DFT results

At the r²SCAN+rVV10 level, amorphous Ge25Sb5Te53S17 (remark: a learned potential made the glass; its conductivities tend to be high) shows a Cahill-Pohl minimum thermal conductivity at 300 K of 0.26 W/(m K), a Cahill-Pohl minimum thermal conductivity at high temperature of 0.27 W/(m K), a longitudinal speed of sound of 2.32 km/s and a transverse speed of sound of 1.28 km/s.
At the r2SCAN level, rhombohedral RaTcF6 (No. 166) shows a net moment of 0.00 μB/atom.
At the r2SCAN level, Zr2Rh5AlB2 (P4/mbm) shows a mean Bader basin volume (Zr) of 12.4 Å³, a mean Bader basin volume (Rh) of 17.5 Å³, a mean Bader basin volume (Al) of 6.7 Å³ and a mean Bader basin volume (B) of 7.7 Å³.
At the r²SCAN+rVV10 with HSE06 band edges level, Ba on Y's site in Ba2YGaTe5 (Cmc21) (remark: further charges may be stable) shows a transition level above valence band (0/-1) of 0.13 eV and a transition level below conduction band (0/-1) of 0.95 eV.
According to sX-LDA, rhombohedral GaAlNP (No. 160) (P = 4 GPa) has a calculated band gap of 0.00 eV.
According to r2SCAN, orthorhombic RbSb(SO4)F2 (No. 33) has a mean Bader basin volume (Rb) of 26.2 Å³, a mean Bader basin volume (Sb) of 18.8 Å³, a mean Bader basin volume (S) of 3.6 Å³, a mean Bader basin volume (O) of 16.4 Å³ and a mean Bader basin volume (F) of 15.6 Å³.
At the r2SCAN level, orthorhombic Fr3WH7 (No. 42) shows an elastic constant (C11) of 29.7 GPa, an elastic constant (C12) of 15.5 GPa, an elastic constant (C13) of 13.5 GPa, an elastic constant (C22) of 37.0 GPa, an elastic constant (C23) of 13.8 GPa and an elastic constant (C33) of 32.9 GPa.
At the r2SCAN level, monoclinic Ti6TaMo2 (No. 12) shows a quadrupole coupling size (Mo) of 2.24 MHz and a highest NQR line (Mo) of 0.610 MHz.
According to r²SCAN+U, Li4FePdO6 (C2) has a volume of 8.8 Å³/atom.
According to r²SCAN+rVV10, orthorhombic Zr2Co2Zn (No. 71) has a shear modulus of 50 GPa and a Young's modulus of 135 GPa.
According to r2SCAN, orthorhombic BaSc4S6 (No. 63) has a volume of 20.9 Å³/atom.
At the HSE06 level, GaAlS2 (C2/c) shows a calculated least direct gap of 2.35 eV and a calculated band gap with spin-orbit coupling of 2.27 eV.
According to r2SCAN, orthorhombic Ni3Sb has a mean Bader basin volume (Ni) of 11.2 Å³ and a mean Bader basin volume (Sb) of 16.4 Å³.
At the r²SCAN+rVV10 with HSE06 band edges level, HfS2 on ZrS3 (remark: this method failed a lab check: barrier for holes) shows a hole barrier from the lower sheet into the upper of 0.208 eV.
At the r²SCAN with HSE06 band edges level, a V_{Mg} center in rhombohedral MgZnO2 (No. 166) (at the defect's most favorable μ limit) shows a formation energy with Fermi level at valence band top (charge +2) of 3.18 eV, a formation energy with Fermi level at valence band top (charge -1) of 4.36 eV and a formation energy with Fermi level at valence band top (charge -2) of 5.73 eV.
At the r²SCAN+U level, orthorhombic perovskite NaNiF3 shows a hole mass (along b) of 5.8 m_e, a hole mass (along a) of 6.5 m_e and a hole mass (along c) of 7.1 m_e.
According to HSE06, orthorhombic SiSe (No. 36) has a calculated band gap of 0.95 eV.
At the r²SCAN+rVV10 with HSE06 band edges level, the chalcopyrite MgGeAs2 (100)/hexagonal MoTe2 (0001) heterointerface shows a valence offset (film less substrate) of 0.56 eV and a conduction offset (film less substrate) of 0.87 eV.
According to r2SCAN, Co2NiMgN (P4/mmm) has a lowest optical phonon at the zone centre (negative if imaginary) of 170.1 cm⁻¹.
At the r2SCAN level, tetragonal Ta2Co2Rh (No. 127) shows a magnon bandwidth of 393 meV, a fastest magnon speed of 110 km/s and a slowest magnon speed of 48 km/s.
According to PBEsol, orthorhombic VFe2C (No. 33) (-1.5% uniaxial strain parallel to [100]) has a net moment of 0.29 μB/atom.
According to r²SCAN+rVV10 with HSE06 band edges, a Tm_{Th} center in tetragonal ThNBr (No. 129) (at the defect's most favorable μ limit) has a formation energy with Fermi level at valence band top (charge +3) of -1.11 eV, a formation energy with Fermi level at valence band top (charge +1) of 1.56 eV and a formation energy with Fermi level at valence band top (charge -1) of 2.44 eV.
At the r2SCAN level, tetragonal Y5Rh2Bi (No. 140) shows a net spin moment (with spin-orbit coupling) of 0.51 μB per formula unit.
According to r2SCAN, hexagonal CeAgGe (No. 186) has a gap slope with pressure of -9.1 meV/GPa, a calculated gap slope with log volume of 0.63 eV, a calculated least direct gap slope with log volume of -0.51 eV, a log moment slope with log volume of -0.06 and a hydrostatic bulk modulus of 69.4 GPa.
At the r2SCAN level, phenakite (Be2SiO4) shows a mean longitudinal polar phonon of 124 meV.
According to r2SCAN, monoclinic Li2YPuS4 (No. 10) has a mean electron mass of 13.00 m_e.
According to r²SCAN+rVV10 with HSE06 band edges, the orthorhombic YAlO3 (100)/ferroelectric orthorhombic ZrO2 (100) heterointerface, coincidence cell 3 has a valence offset (film less substrate) of -0.200 eV and a conduction offset (film less substrate) of 1.65 eV.
According to r2SCAN, Eu3Gd(PO4)4 (Cm) has an energy above hull of 3 meV/atom, a cohesive energy of 5.94 eV/atom and a density of 5.45 g/cm³.
At the r²SCAN with spin–orbit coupling level, monoclinic Rb4Au2IBr (No. 10) shows a valence spin splitting of 0.00 meV, a valence spin splitting coefficient α of 0.00 eV Å, a conduction spin splitting of 0.00 meV and a conduction spin splitting coefficient α of 0.00 eV Å.
At the r2SCAN level, tetragonal Np2Ni2In (No. 127) shows a largest spin moment within a sphere of 3.41 μB and a best other order less best altermagnet of -119 meV per magnetic atom.
According to r2SCAN, tetragonal CaMgAl3 (No. 119) has a permittivity at 633 nm (ε1) of 3.1 and a permittivity at 633 nm (ε2) of 34.
At the r2SCAN level, Rb2KPbF8 (P2/m) shows a magnetisation of 0.050 T.